Q: What does r²SCAN give for Fr2TlF3 (Cmcm)?
A: The phonon contribution to the Helmholtz free energy (T = 50 K) is 16 meV per atom, the phonon contribution to the Helmholtz free energy (T = 100 K) is 7 meV per atom, the phonon contribution to the Helmholtz free energy (T = 200 K) is -27 meV per atom, the phonon contribution to the Helmholtz free energy (T = 298 K) is -73 meV per atom, the phonon contribution to the Helmholtz free energy (T = 600 K) is -257 meV per atom and the phonon contribution to the Helmholtz free energy (T = 1000 K) is -560 meV per atom.

Task: estimate the r²SCAN result for Ni15In4Si (P4/mmm).
Answer: shortest Ni–Ni bond length 2.41 Å, closest Ni–Si contact distance 2.41 Å and closest Ni–In contact distance 2.59 Å

Q: What does DFT-LDA give for a ScZr4In5(101) slab (P4/mmm) (slab thickness = 9.3 Å)?
A: The near-Fermi-level density of states (DOS, window half-width ≈ 0.2 eV) is 0.922 states/eV per atom.

Task: estimate the r²SCAN result for Sc4ZrNi5 (P4/mmm).
Answer: N_3d(E_F) of Sc in states/(eV·Sc atom) 0.58, N_4d(E_F) of Zr in states/(eV·Zr atom) 0.85 and N_3d(E_F) of Ni in states/(eV·Ni atom) 0.49

Q: What does r²SCAN give for hexagonal YbCu5 (P6/mmm)?
A: The width of the hyperbolic region is 0.00 eV and the mean ε2 over 800–2500 nm (interband only, no Drude term) is 44.

Q: What does r²SCAN give for ScMn11B (P1)?
A: The magnetization M is 0.00 μB/atom.

Q: What does HSE give for KNaSeO4 (I-4)?
A: The calculated bandgap is 5.87 eV.

Task: estimate the r²SCAN result for Sc3PdAg2 (P4/mmm).
Answer: mean Bader atomic volume of scandium 11.7 Å^3, mean Bader atomic volume of palladium 26.2 Å^3 and mean Bader atomic volume of silver 27.0 Å^3

Q: What does r2SCAN+rVV10 with HSE06 band edges give for interstitial O in PdSeO3 (C2/m) (remark: further charges may be stable)?
A: The number of unpaired electrons per defect of charge +1 is 1, the number of unpaired electrons per defect of charge 0 is 0.00 and the number of unpaired electrons per defect of charge -1 is 1.

Task: estimate the HISS+SOC result for Hf2CP (P63/mmc).
Answer: near-Fermi-level density of states (DOS, window half-width ≈ 0.2 eV) 0.293 states/eV per atom

Q: What does r²SCAN give for MoCuNi2 (I4/mmm) (lattice fixed to that of MoPtNi2)?
A: The mean nearest-neighbour (NN) spacing is 2.622 Å and the mean distance between the copper site and the 12 closest atoms is 2.630 Å.

Task: estimate the r²SCAN result for Mo2FeCo3 (P63/mmc).
Answer: real part of the dielectric function at 633 nm 1.3 and imaginary part of the dielectric function at 633 nm 32

Q: What does r2SCAN+U+rVV10 give for In3TiCl6 (P21/c)?
A: The E_form is -1.33 eV atom⁻¹.

Task: estimate the r²SCAN result for TaO(AsO4) (C2).
Answer: shear modulus μ 76 GPa and elastic modulus (E) 171 GPa

Q: What does r2SCAN + spin-orbit coupling give for CB electrons in ThSiSe (I4/mmm) (remark: The undoped crystal's own electrons and holes change the coefficient by 10 μV/K or more up to 10²⁰ per cm³ at 300 K, up to 10²¹ at 600 K and up to 10²¹ at 900 K, and the second set's often at heavier doping and lower temperature too. Those values, of which some even have their sign reversed, hang on the overlap, and on giving electrons and holes the same relaxation time. r2SCAN can close a real gap. HSE06 gives these bands no gap)?
A: The 600 K Seebeck coefficient when doped to 1e+20 carriers per cubic centimeter is 23 uV/K and the 600 K Seebeck coefficient when doped to 1e+21 carriers per cubic centimeter is -57 uV/K.

Q: What does HSE give for the V_Si–H_i center in 3C-SiC (F-43m) (remark: v_Si–H_i(+1) can rearrange into a lower defect; v_Si–H_i can rearrange into a lower defect)?
A: The total magnetic moment in charge state +1 is 0 Bohr magnetons.

Q: What does r²SCAN give for MgZn6Ga (Pmm2)?
A: The volume per atom is 16.0 A^3/atom.

Q: What does r²SCAN give for Sr5AgGa2 (I4/mcm)?
A: The lightness (L*) is 83, the CIELAB a* (+ red, − green) is -7, the CIELAB yellow-blue coordinate b* is 2 and the metric chroma C*_ab is 7.

Q: What does r²SCAN give for SrHg3Ti4O12 (Im-3)?
A: The shear modulus μ is 89 GPa and the elastic modulus (E) is 233 GPa.

Q: What does r2SCAN+rVV10 give for Sr11Bi10 (I4/mmm)?
A: The E_form is -1.06 eV atom⁻¹.

Q: What does r²SCAN give for BaPbSn2O6 (Pmm2)?
A: The calculated maximum gap around the Fermi energy is 1.790 eV and the calculated energy gap between occupied and unoccupied states is 1.790 eV.

Q: What does DFT-LDA give for YRuGa (P-6m2)?
A: The volume per atom is 18.4 A^3/atom.

Q: What does r²SCAN give for V6Mo5Ni (Immm)?
A: The mean atoms-in-molecules (AIM) charge on V is 0.70 e, the mean atoms-in-molecules (AIM) charge on Mo is -0.65 e and the mean atoms-in-molecules (AIM) charge on Ni is -0.98 e.

Q: What does r²SCAN give for LaY2Fe (Pnma)?
A: The mean atoms-in-molecules (AIM) charge on La is 0.47 e, the mean atoms-in-molecules (AIM) charge on Y is 0.90 e and the mean atoms-in-molecules (AIM) charge on Fe is -2.25 e.

Q: What does r2SCAN+U+rVV10 give for AgMnBr4 (C2/m)?
A: The magnetization M is 0.67 μB/atom.

Q: What does r²SCAN give for Sb2O(SO4)(TeO3) (P-1)?
A: The incompressibility is 39 GPa.

Q: What does r2SCAN+rVV10 give for the point defect Br_S (next to 2 Cr and 1 Sb) in CrSbS3 (Pnma) (1/24 substitution) (remark: doubtful: it includes the strain energy of another functional's geometry)?
A: The ΔE_sub is 0.39 eV.

Q: What does r2SCAN shifted to the HSE06 gap give for CaCeY2N4 (P2/m)?
A: The n_b(589 nm) is 3.21, the n(589 nm) at 52° from c is 3.24 and the n (λ = 589 nm, E at 34° to a) is 3.93.

Task: estimate the r2SCAN+rVV10 result for BaAg2SnTeS3 (P1).
Answer: m_h* (13° from c*) 0.30 m_e, hole effective mass along a direction 18° from [1−11] 0.50 m_e and hole effective mass along a direction 22° from [10−1] 0.92 m_e

Q: What does WC give for ordered Hf0.5Zr0.5Mo (P4/mmm)?
A: The near-Fermi-level density of states (DOS, window half-width ≈ 0.2 eV) is 1.625 states/eV per atom and the mean carrier speed at the Fermi energy is 4.065 10⁵ m/s.

Q: What does r2SCAN+rVV10 shifted to the HSE06 gap give for BaMgSnS4 (Fdd2)?
A: The direct optical absorption onset E_onset at 1 μm⁻¹ is 3.73 eV, the calculated onset energy in excess of the band gap E_g is 0.04 eV, the direct optical absorption onset E_onset at 10 μm⁻¹ is 4.03 eV, the α_dir(589 nm) is 0.00 per μm and the limiting efficiency of a 0.5-micrometre-thick solar cell based on the direct absorption spectrum is 0.5 %.

Q: What does HSE06 + spin-orbit coupling give for orthorhombic BaSi2 (Pnma)?
A: The relaxation-time-normalized electrical conductivity of the undoped crystal at 600 K is 2.8e-05 ×10¹⁸ per Ω m s and the relaxation-time-normalized electrical conductivity of the undoped crystal at 900 K is 0.0033 ×10¹⁸ per Ω m s.